Crystal & Symmetry & Case & Method & Remark & Result \\
\hline
hexagonal BN(0001)/As$_{2}$Se$_{3}$(010) & - & - & r2SCAN+rVV10 & - & work per unit area to separate the interface into two free surfaces 0.29 J/m^2; shortest interatomic distance across the interface 3.21 angstrom; interface dipole -0.23 eV \\
ScCu$_{2}$YTe$_{4}$ & P3m1, #156 & - & hybrid DFT (HSE06) & - & formation energy per atom -1.0 eV per atom \\
W3O5(PO4)2 & P21/c & - & r2SCAN+rVV10 & - & formation energy per atom -2.3 eV per atom \\
ReMnSr$_{2}$N$_{4}$ & Pmmn, #59 & - & DFT (r2SCAN) & - & NN Re–N separation 1.84 angstrom; NN Mn–N separation 2.00 angstrom; NN Sr–N separation 2.54 angstrom \\
MnRb$_{2}$F$_{5}$ & P4/mmm, #123 & - & r2SCAN+U & without LO-TO splitting & ω$_{max}$(Γ) 563 cm⁻¹ \\
Mo$_{2}$VTa & Pmma, #51 & - & DFT (r2SCAN) & - & NN V–Mo separation 2.60 angstrom; NN Ta–Mo separation 2.74 angstrom \\
SnGa$_{2}$ZnN$_{4}$ & I-42m, #121 & - & DFT (PBEsol) & - & mean atomic volume 12 Å³/atom \\
Hf$_{2}$N$_{2}$S & Immm, #71 & - & perturbation theory (r2SCAN) & - & electronic relative permittivity ε$_{el}$ provided to AMSET 7.1 \\
AgCs$_{2}$F$_{4}$ & Cmce, #64 & - & r2SCAN+D3 & - & spin magnetic moment μ$_{S}$ on the silver atom 0.56 μB \\
Sr2RhAg & Amm2 & - & DFT (r2SCAN) & - & energy width ΔE of the hyperbolic window 0.00 eV; absorptive part ε$_{2}$ of the interband dielectric function averaged from 800 to 2500 nm 30 \\
V$_{2}$SrO$_{5}$ & Pmmn, #59 & start: r²SCAN & spin-polarised G₀W₀@r2SCAN (with r2SCAN+U's spin-orbit coupling added) & - & E$_{g}$ (r²SCAN+G₀W₀+SOC) 2.54 eV; energy separation between spin-up and spin-down conduction band minima from single-shot GW on r2SCAN with SOC 0.00 eV; energy of the lowest unoccupied d level above the conduction band minimum (G0W0 on r2SCAN, with SOC) 0.00 eV \\
PrCrB4 & Pbam & (110) surface, ending in PrB over B & DFT (r2SCAN) & 4f moments left out & m$_{loc}$ of the uppermost Cr sites 1.65 μB \\
Zr$_{2}$Sr$_{3}$O$_{7}$ & I4/mmm, #139 & - & DD-RSH-CAM with spin-orbit coupling & - & theoretical DD-RSH-CAM E$_{g}$(min. direct) − E$_{g}$(fundamental) 0.39 eV \\
Zn2GaO2N & Cmc21 & C on N's site & r2SCAN with HSE06 band edges & - & no. of unpaired electrons for defect charge +1 2; no. of unpaired electrons for defect charge 0 1; no. of unpaired electrons for defect charge -1 0.00 \\
NpCa$_{2}$Cs$_{2}$O$_{6}$ & C2/m, #12 & - & DFT (r2SCAN) & - & local magnetic moment on Np 1.04 μB \\
LaNaK$_{2}$F$_{6}$ & P2$_{1}$/c, #14 & - & DFT (r2SCAN) & - & ⟨q$_{Bader}$⟩(K) 0.89 e; ⟨q$_{Bader}$⟩(Na) 0.91 e; ⟨q$_{Bader}$⟩(La) 2.30 e; ⟨q$_{Bader}$⟩(F) -0.83 e \\
TiFeRhAl & F-43m & temperature: 300, bands: hse06, carriers: electrons, doping: 19 & AMSET without the carriers' screening of phonons (r2SCAN's bands fitted to HSE06's, with spin-orbit coupling) & - & n-type Seebeck coefficient S (10¹⁹ cm⁻³, 300 K, AMSET) -477 μV/K; AMSET power factor at 300 K and optimal electron doping 128.2 μW/(cm K²); AMSET power factor at 300 K and optimal electron doping along the most favourable axis 128.2 μW/(cm K²); AMSET n-type PF_best/PF_worst at 300 K and the optimal doping for the best axis 1.0; ZT at optimal n-type doping (T = 300 K, assumed κ$_{L}$) 1.96 \\
CoIn3 & P42/mnm & - & DFT (PBEsol) & - & formation energy per atom -0.1 eV per atom \\
Cu$_{2}$AgSbS$_{4}$ & I-42m, #121 & - & DFT (r2SCAN) & - & Ag c-axis RMS displacement at 298 K 0.156 angstrom; root mean square atomic displacement (Ag, ⊥ c, 298 K) 0.167 angstrom; Cu c-axis RMS displacement at 298 K 0.147 angstrom; root mean square atomic displacement (Cu, ⊥ c, 298 K) 0.142 angstrom; Sb c-axis RMS displacement at 298 K 0.093 angstrom; root mean square atomic displacement (Sb, ⊥ c, 298 K) 0.099 angstrom \\
ScSbTe$_{3}$ & R3m, #160 & - & r2SCAN+D3 & - & energy per unit area required to peel a layer from the bulk 26.1 meV/Å^2 \\
amorphous Sn40Zn39In21 oxide & - & - & r2SCAN+rVV10 & a learned potential made the glass & gravimetric density 6.429 g/cc; E-modulus 116.584 GPa; avg. CN of cations 5.298; mean bond length ⟨d⟩ 2.074 angstrom; ΔE$_{f}$ -1.710 eV per atom \\
PtSn & P63/mmc & on the lattice of TiSn & DFT (PBEsol) & - & lowest zone-center optical phonon frequency (negative if imaginary) 49.15 cm⁻¹ \\
AlIn$_{2}$As$_{3}$ & P1, #1 & Ge on the In site (GeIn) (site 1 of 4), substitution level 1/12 & r2SCAN+D3(BJ) & doubtful: it includes the strain energy of another functional's geometry & substitution energy 1.5 eV \\
Al$_{2}$CaGe$_{2}$ & P-3m1, #164 & - & DFT (r2SCAN) & - & plasma frequency ω$_{p}$ 0.90 eV; rms Fermi velocity ⟨v_F²⟩^(1/2) 3.48 ×10⁵ m/s; λ × ρ$_{0}$ 226 ×10⁻¹⁶ Ω m²; ω$_{p}$,min 0.56 eV; largest principal plasma frequency 1.03 eV; product of bulk resistivity and mean free path (ρ$_{0λ}$) along the optimal axis 179 ×10⁻¹⁶ Ω m² \\